DFT results

Pb2Tl2S3 (C2/c)
functional: r2SCAN+rVV10
density: 7.79 g/cm³
energy above competing phases: 41 meV/atom
cohesive energy: 3.40 eV/atom

Sb2SiO5 (Cmc21)
functional: r²SCAN
density: 5.35 g/cm³
energy above competing phases: 59 meV/atom
cohesive energy: 4.95 eV/atom

MoPo2Se2 (P-6m2)
functional: r2SCAN+rVV10
density: 8.32 g/cm³
energy above competing phases: 141 meV/atom
cohesive energy: 3.58 eV/atom
states at Fermi level: 0.35 per eV per atom

Ga7Te8I5 (Pm)
functional: r²SCAN
density: 3.43 g/cm³
energy above competing phases: 24 meV/atom
cohesive energy: 2.68 eV/atom

calcium azide (Fddd)
functional: r²SCAN
density: 2.24 g/cm³
cohesive energy: 4.60 eV/atom
observed: density = 2.2 g/cm³

thallium bromide (I41md)
functional: rev-vdW-DF2
density: 6.57 g/cm³
observed: TlBr (cubic, Pm-3m): density = 7.5 g/cm³

Ga3Fe8CoO16 (P1)
functional: r2SCAN+U
density: 5.39 g/cm³
energy above competing phases: 19 meV/atom

BaZn2 (C2/m)
functional: r²SCAN
density: 5.57 g/cm³
energy above competing phases: 18 meV/atom
cohesive energy: 1.87 eV/atom
states at Fermi level: 0.54 per eV per atom

HfFe2Cl10 (C2/m)
functional: r2SCAN+rVV10
density: 3.42 g/cm³
energy above competing phases: 28 meV/atom
cohesive energy: 3.80 eV/atom

WPb3O6 (R3)
functional: PBE
density: 8.88 g/cm³
energy above competing phases: 62 meV/atom
cohesive energy: 5.15 eV/atom

SiO(OH)F (P212121)
functional: r2SCAN+rVV10
density: 2.26 g/cm³
cohesive energy: 5.27 eV/atom

LuBa2O3Cl (P4/nmm)
functional: r²SCAN
density: 6.36 g/cm³
energy above competing phases: -16 meV/atom
cohesive energy: 5.88 eV/atom